monoclinic Nb5Ga in P2/m; r2SCAN; unit-cell volume: 104.9 Å³; number of formula units Z: 1; volume per atom: 17.48 Å³
rhombohedral Sb2SeS2 in R-3m; r²SCAN+rVV10; volume of the unit cell (hexagonal axes, 15 atoms): 379.8 Å³
cubic Ti2WAl in Fm-3m; r2SCAN; volume of the conventional unit cell (Z = 4): 254.5 Å³
tetragonal LiZn2AlS4 in I-42m; r2SCAN; cell volume: 313.1 Å³; number of atoms in the cell: 16